Computed values

r2SCAN run on TaO(AsO4) in C2 finished: max. k_t² = 43.8 %, piezoelectric charge coefficient d33 along the direction of its maximum = 29.4 pC/N, e33,max = 4.62 C/m2, largest transverse piezoelectric stress coefficient e31,f of a film clamped in plane = 1.58 C/m2, maximum piezoelectric voltage constant g33 = 98.6 mV m/N, maximum energy harvesting figure of merit e31,f²/ε = 14.4 GPa
r2SCAN run on BeO7Si2Sr2 in P-421m finished: max. k_t² = 0.9 %, piezoelectric charge coefficient d33 along the direction of its maximum = 3.0 pC/N, e33,max = 0.35 C/m2, largest transverse piezoelectric stress coefficient e31,f of a film clamped in plane = 0.43 C/m2, maximum piezoelectric voltage constant g33 = 43.7 mV m/N, maximum energy harvesting figure of merit e31,f²/ε = 2.7 GPa